zinc-blende GaN (F-43m) by r²SCAN => temperature coefficient of the band gap at 300 K -0.40 meV/K, zero-point renormalization of the band gap -232 meV, total bandgap shift (zero-point + thermal) at 300 K -296 meV, temperature-induced bandgap shift from 0 K to 300 K -64 meV, mean optical dielectric constant 5.50 [expt.: electronic permittivity = 5.3 (zincblende, 300 K)]
skutterudite iridium triantimonide by r²SCAN => dE_g/dT due to thermal expansion at 300 K -0.09 meV/K, thermal-expansion term of the zero-point band-gap renormalisation -11 meV, implicit (lattice dilation) shift of Eg at 300 K from its static-lattice value -29 meV